formula; symmetry; method; result
CrPTe; P2₁3, #198; r²SCAN; "volume of the conventional unit cell 243.7 Å³; number of atoms in the cell 12"
Sr₂Sb₂O₂Se₃; C2/m, #12; r²SCAN+rVV10; unit cell volume (Z = 2) 421.7 Å³
Ti₆Ni₂N; C2/m, #12; r²SCAN; "unit cell volume 252.2 Å³; number of atoms in the cell 18"
C₄H₁₂Br₄FeAs; F4̄3m, #216; r²SCAN+D3(BJ); "unit cell volume (88 atoms) 1334 Å³; volume per atom 15.16 Å³"
Mg₆Al₂N; Fm3̄m, #225; PET-OMAD-S (machine-learned potential); unit cell volume (36 atoms) 652.1 Å³
HfGe₃S₂Se₆; Pm, #6; DFT-LDA; volume of the conventional unit cell (Z = 1) 260.4 Å³
SnMoO₄; I4₁md, #109; r²SCAN; "cell volume 283.0 Å³; number of atoms in the cell 24"
Cd₃HgSTe₃; Pm, #6; PET-OMat-S (machine-learned potential); "unit cell volume 270.0 Å³; number of atoms in the cell 8"
CsMgTlF4; I4mm; r²SCAN; conventional cell volume (Z = 2) 248.3 Å³
TbCoGe; Pnma, #62; r²SCAN; "volume of the conventional unit cell 213.7 Å³; number of formula units Z 4; volume per atom 17.81 Å³"
diamond cubic Si; Fd3̄m, #227; GGA-PBEsol; unit-cell volume (8 atoms) 162.8 Å³
HfSiO₄; C2, #5; DFT-LDA; "volume of the conventional unit cell (24 atoms) 532.8 Å³; volume per atom 22.20 Å³"